{"compound": "BaPdAuSn2", "space_group": "P4/nmm", "method": "r2SCAN meta-GGA", "N(EF) with SOC [per eV per atom]": 0.48}
{"compound": "IrInSn2", "space_group": "Cmcm", "method": "r2SCAN meta-GGA", "N(EF) with SOC [per eV per atom]": 0.28}
{"compound": "ScCr2HfS6", "space_group": "R3", "method": "r2SCAN meta-GGA", "N(EF) with SOC [per eV per atom]": 0.34, "cohesive energy Ec including the spin-orbit interaction [eV per atom]": 4.93}
{"compound": "Ag2IrO5", "space_group": "C2/c", "method": "r2SCAN meta-GGA", "N(EF) with SOC [per eV per atom]": 0.38}
{"compound": "ordered Hf0.6Zr0.4", "space_group": "Cmcm", "method": "r2SCAN meta-GGA", "N(EF) with SOC [per eV per atom]": 0.69, "cohesive energy Ec including the spin-orbit interaction [eV per atom]": 5.84}
{"compound": "Ti4PdBi", "space_group": "C2/m", "method": "r2SCAN meta-GGA", "N(EF) with SOC [per eV per atom]": 0.88}
{"compound": "Ti6MnIr5", "space_group": "Cmmm", "method": "r2SCAN meta-GGA", "N(EF) with SOC [per eV per atom]": 0.73, "cohesive energy Ec including the spin-orbit interaction [eV per atom]": 6.07}
{"compound": "AuIn6Bi2", "space_group": "P2/m", "method": "r2SCAN+rVV10", "N(EF) with SOC [per eV per atom]": 0.38}
{"compound": "Hf3Zr5N2", "space_group": "Ibam", "method": "r2SCAN meta-GGA", "N(EF) with SOC [per eV per atom]": 0.83, "cohesive energy Ec including the spin-orbit interaction [eV per atom]": 6.29}
{"compound": "Ba8AgAu2N", "space_group": "Cmmm", "method": "r2SCAN meta-GGA", "N(EF) with SOC [per eV per atom]": 0.81}
{"compound": "PdPtAl2", "space_group": "P21", "method": "r2SCAN meta-GGA", "N(EF) with SOC [per eV per atom]": 0.19}
{"compound": "VW", "space_group": "Imma", "method": "r2SCAN meta-GGA", "N(EF) with SOC [per eV per atom]": 0.83, "cohesive energy Ec including the spin-orbit interaction [eV per atom]": 6.19}
{"compound": "Ba2Au7Bi", "space_group": "P-4m2", "method": "r2SCAN meta-GGA", "N(EF) with SOC [per eV per atom]": 0.29}
{"compound": "Sr2Ir", "space_group": "Fm-3m", "method": "r2SCAN meta-GGA", "N(EF) with SOC [per eV per atom]": 1.07}
{"compound": "Sc2W3Si4", "space_group": "Pnma", "method": "r2SCAN meta-GGA", "N(EF) with SOC [per eV per atom]": 0.29, "cohesive energy Ec including the spin-orbit interaction [eV per atom]": 6.07}
{"compound": "NiAu2Zn5", "space_group": "I4/mmm", "method": "r2SCAN meta-GGA", "N(EF) with SOC [per eV per atom]": 0.25}
{"compound": "Ba2Au7Sb", "space_group": "P-4m2", "method": "r2SCAN meta-GGA", "N(EF) with SOC [per eV per atom]": 0.31}
{"compound": "Y3Pd2Sn3", "space_group": "Cmcm", "method": "r2SCAN meta-GGA", "N(EF) with SOC [per eV per atom]": 0.31}
{"compound": "CuAu5Si", "space_group": "P4/mmm", "method": "r2SCAN meta-GGA", "N(EF) with SOC [per eV per atom]": 0.34}
{"compound": "Ca4AuSn3", "space_group": "P4/mmm", "method": "r2SCAN meta-GGA", "N(EF) with SOC [per eV per atom]": 0.38}
{"compound": "PuPt", "space_group": "Cmcm", "method": "r2SCAN meta-GGA", "N(EF) with SOC [per eV per atom]": 1.10}
{"compound": "La7Os4C9", "space_group": "C2/m", "method": "r2SCAN meta-GGA", "N(EF) with SOC [per eV per atom]": 0.33, "cohesive energy Ec including the spin-orbit interaction [eV per atom]": 6.73}
{"compound": "CrTeSe", "space_group": "P3m1", "method": "r2SCAN+rVV10", "N(EF) with SOC [per eV per atom]": 0.42}
{"compound": "ScSn", "space_group": "I41/amd", "method": "r2SCAN meta-GGA", "N(EF) with SOC [per eV per atom]": 0.27}